HgCd3P2I2 [#4]; DFT-r2SCAN; cell volume V (16 atoms) 528.3 Å³; volume per atom 33.02 Å³
Ba3NP [#194]; PET-OMAD-S+D3(BJ) (machine-learned potential); unit cell volume (Z = 2) 271.4 Å³
YPtSb [#62]; DFT-r2SCAN; unit cell volume 263.2 Å³; number of formula units Z 4
GaAl2SbAs2 [#119]; DFT-PBE; volume of the conventional unit cell 309.6 Å³; number of atoms in the cell 12
MgCdO2 [P-4m2]; MACE-MPA-0 (machine-learned potential); unit cell volume (4 atoms) 57.85 Å³
KCuNiO3 [#91]; DFT-r2SCAN; unit cell volume 329.0 Å³; number of formula units Z 4; volume per atom 13.71 Å³
RuSe2 [#205]; OFR2; cell volume (Z = 4) 209.4 Å³
Mn21B6Pb2 [#225]; DFT-PBE; unit cell volume 1245 Å³; number of formula units Z 4
YSc2In2N5 [#71]; PET-OMAD-S (machine-learned potential); unit cell volume 247.7 Å³; number of formula units Z 2
AgCuIn2Se4 [C2]; PET-OMat-S (machine-learned potential); unit cell volume 433.7 Å³; number of formula units Z 2
CaLuHfO3N [#62]; PBE0; unit cell volume 348.9 Å³; number of atoms in the cell 28; volume per atom 12.46 Å³
Rb3K2LiSb2 [R-3m]; DFT-r2SCAN; unit-cell volume (hexagonal axes) 954.4 Å³; number of atoms in the cell 24; volume per atom 39.77 Å³